Q: What does DFT (r2SCAN) give for orthorhombic ZnIn2SiN4 (space group Pna2_1)?
A: The calculated direct gap E_g^dir is 1.39 eV.